With DFT-LDA, we obtain for PdS [P6₃/mmc, #194] a cell volume V of 61.53 Å³ and a number of atoms in the cell of 4. Calculations on Bi₂Hg₃KRb₂ [R-3m, #166] with r2SCAN meta-GGA yield a volume of the unit cell (hexagonal axes, Z = 3) of 877.7 Å³. Calculations on ScLi [C2/m, #12] with DFT (PBEsol) yield a unit cell volume (Z = 4) of 165.8 Å³. Calculations on IrNbCa₂O₆ [Fm-3m, #225] with DFT (PBEsol) yield a cell volume V of 485.9 Å³ and a number of atoms in the cell of 40. With MACE-MPA-0 (machine-learned potential), we obtain for Cd₂MgTe₃ [Cmc2₁, #36] a conventional cell volume (24 atoms) of 868.0 Å³. Calculations on PbSnPd₄Sc₄ [P4/mbm, #127] with DFT (PBEsol) yield a conventional cell volume of 375.2 Å³ and a number of formula units Z of 2. Calculations on Si₄GePd₃ [R3, #146] with DFT (PBEsol) yield a cell volume V (hexagonal axes, Z = 3) of 358.3 Å³. With rev-vdW-DF2, we obtain for BiCuOCl₂ [Cmcm, #63] a unit-cell volume (20 atoms) of 377.8 Å³. Calculations on alpha-BeCl₂ with LAK yield a conventional cell volume of 261.2 Å³, a number of formula units Z of 4 and a volume per atom of 21.77 Å³. Calculations on ReW₂ [Fmmm, #69] with EAM (force field) yield a conventional cell volume (12 atoms) of 178.3 Å³. With DFT-LDA, we obtain for AlGa₃P₂As₂ [Cmm2, #35] a volume of the unit cell (16 atoms) of 338.8 Å³ and a volume per atom of 21.17 Å³. With r2SCAN meta-GGA, we obtain for AgPt₄Ge [P-1, #2] a conventional cell volume of 749.3 Å³ and a number of formula units Z of 8.